First-principles data

KNaSrHgSbAs (Pmc21) by r²SCAN with spin-orbit coupling => electronic band gap Eg at the r²SCAN+SOC level 0.35 eV